DFT (r2SCAN) gives the (101) facet of MgHf₂N₃ [Pnma, no. 62] a surface energy of 1.8 J m⁻².

r2SCAN+rVV10 gives Rb₃Ag₂CaBr₉ [P3̄m1, no. 164] a Rb 4p orbital occupancy per atom of 6.0, a normalized first moment of the occupied Rb 4p projected density of states about EF of -10.04 eV, an Ag 4d orbital occupancy per atom of 9.6, a normalized first moment of the occupied Ag 4d projected density of states about EF of -3.77 eV, a Br 4p orbital occupancy per atom of 5.6 and a normalized first moment of the occupied Br 4p projected density of states about EF of -1.95 eV.

DFT (r2SCAN) predicts that YAlO₃ [Cmcm, no. 63] (at 300 K) has a median free path ℓ of the phonons that carry heat of 3.0 nm, a median vg (heat carriers) of 3.3 km s⁻¹ and a τ_median of heat-conducting phonons of 0.91 ps.

DFT (r2SCAN) predicts that Y₂Ru₂Al [Cmce, no. 64] has an interband part of Im ε(ω) at a photon energy of 0.5 eV of 50, an interband part of Im ε(ω) at a photon energy of 0.75 eV of 49, an interband part of Im ε(ω) at a photon energy of 1 eV of 39, an interband part of Im ε(ω) at a photon energy of 1.25 eV of 37, an interband part of Im ε(ω) at a photon energy of 1.5 eV of 27 and an interband part of Im ε(ω) at a photon energy of 2 eV of 19.

HSE06 with spin–orbit coupling predicts that chalcopyrite In₀.₅Al₀.₅As [I4̄2d, no. 122] has an undoped conductivity σ divided by scattering time τ at 900 K of 0.00023 ×10¹⁸ per Ω m s.

DFT (r2SCAN) gives NaTl [Cmcm, no. 63] an unscreened Drude plasma frequency ħω_p of 5.11 eV, a minimum unscreened plasma energy over polarizations of 2.80 eV, a lowest plasmon energy of 9.46 eV, a Q_LSP (−ε′/ε″) at 633 nm of 1.9, a percentage of solar radiation absorbed by an opaque slab of 26 % and a daylight transmission at 10 nm thickness of 44 %.

r2SCAN+rVV10 gives dilute-limit Mn incorporation in NiAs-type ScTe (remark: it replaces Sc) a solution energy at the solubility limit of 1.21 eV, a ΔV of -2.5 Å³ per solute atom and a solute magnetic moment of 4.3 μ_B.

r2SCAN with HSE06 band edges gives a N_O center in KCa₄(BO₃)₃ [Ama2, no. 40] (site 8c at 0.03 0.4 0.29, in the growth that favours it most) a formation energy (EF = Eg/2) of 1.51 eV.

DFT (r2SCAN) predicts that TiRuRhSn [F4̄3m, no. 216] has a distance between the nearest ruthenium and tin atoms of 2.72 Å, a distance between the nearest titanium and rhodium atoms of 2.72 Å and a distance between the nearest titanium and ruthenium atoms of 2.72 Å.

DFT (r2SCAN) predicts that La2MnAgC [P4/mmm] has a La-site Vzz of -30.9 ×10²¹ V/m², an electric field gradient asymmetry η at the lanthanum nucleus of 0.02, a size of the La NMR quadrupolar coupling CQ of 154 MHz, a maximum lanthanum nuclear quadrupole resonance (NQR) frequency of 32.9 MHz, a Mn-site Vzz of -19.8 ×10²¹ V/m² and an electric field gradient asymmetry η at the manganese nucleus of 0.00.

HSE06+D3 predicts that PbPo [Fm-3m] has a theoretical energy gap of 0.5 eV.

DFT (r2SCAN) gives CePdGa₆ [P4/mmm, no. 123] a mean atomic volume of 19 Å^3/atom.